Simulation summary

film of P2₁2₁2₁ Rb₂S₅(001) on P4/ncc Sr₃SiO₅(101) by r2SCAN+rVV10 => ideal work of separation 1.00 J/m^2, minimum distance across the interface d_min 1.55 Å, interface dipole potential 0.113 eV